Simulation summary

With r2SCAN+U, we obtain for triclinic CoMn2O4 (space group #1) an energy separation to the next valence band of the same spin of 0.02 eV. Calculations on Cu2TeBr6 (space group R-3) with r2SCAN+rVV10 yield a VB1–VB2 splitting of 0.00 eV. With r2SCAN, we obtain for monoclinic Ca2VO3(AsO4) (space group #8) a vanadium 3d occupation number per atom of 2.9, a V 3d-band center vs. VBM (occupied states) of -2.83 eV, an arsenic 4s occupation number per atom of 0.5, an As 4s-band center vs. VBM (occupied states) of -7.99 eV, an arsenic 4p occupation number per atom of 1.1 and an As 4p-band center vs. VBM (occupied states) of -4.29 eV. With r2SCAN, we obtain for Mg2Ni3Si Laves phase a room-temperature resistivity of 13.0 μΩ-cm. Calculations on a carbon-for-nitrogen substitution (C(N)) in gamma-Si3N4 (space group #227) with r2SCAN with HSE06 band edges yield a 0–0 transition energy for electron capture starting from charge state 0 of 2.90 eV, a lattice reorganization energy λ (e⁻ capture, initial q = 0) of 0.91 eV, an avg. phonon energy (e⁻ capture at q = 0) of 93 meV, a lower bound on the Huang–Rhys factor S for electron capture in charge state 0 of 9.9, a configuration-coordinate crossing-point barrier for electron capture by the 0 charge state of 1.08 eV and a luminescence peak if a centre of charge 0 captures an electron radiatively of 1.98 eV. Calculations on tetragonal CaPdAuAg (space group #119) with rev-vdW-DF2 (remark: doubtful: it includes the strain energy of another functional's geometry) yield a formation energy of -0.49 eV atom⁻¹. Calculations on rhombohedral InGa3Al3P7 (space group #160) with PBEsol yield a K_0 of 82 GPa. Calculations on a tellurium-site vacancy (V(Te)) in monoclinic ordered AgTe0.5S1.5 (space group #9) with r2SCAN with HSE06 band edges (remark: further charges may be stable) yield a trap level E_t − E_v (2+/+) of 0.14 eV, a trap depth E_c − E_t (2+/+) of 2.13 eV, a trap level E_t − E_v (+/0) of 0.65 eV, a trap depth E_c − E_t (+/0) of 1.62 eV, a trap level E_t − E_v (0/2-) of 1.69 eV and a trap depth E_c − E_t (0/2-) of 0.58 eV. With r2SCAN, we obtain for tetragonal Cr2CoRh9 (space group #123) an intraband plasma frequency of 6.02 eV, a √⟨v_F²⟩ of 4.63 ×10⁵ m/s, a product of resistivity and mean free path of 6.79 ×10⁻¹⁶ Ω m², a plasma frequency along the direction where it is lowest of 5.56 eV, a maximum plasma frequency of 6.24 eV and a ρλ product along the best axis of 6.40 ×10⁻¹⁶ Ω m². With OFR2, we obtain for monoclinic LaNbS4 (space group #13) a formation energy of -1.58 eV atom⁻¹. With r2SCAN, we obtain for orthorhombic Ba2RuRhGa6 (space group #71) a Ba 5d projected DOS at the Fermi level (states/eV per Ba atom) of 0.63, a Ru 4d projected DOS at the Fermi level (states/eV per Ru atom) of 0.85, a Rh 4d projected DOS at the Fermi level (states/eV per Rh atom) of 0.51, a Ga 4s projected DOS at the Fermi level (states/eV per Ga atom) of 0.010 and a Ga 4p projected DOS at the Fermi level (states/eV per Ga atom) of 0.22. With r2SCAN+rVV10, we obtain for triclinic RuC4O4F6 (space group #2) an atomic volume of 12.2 Å^3/atom.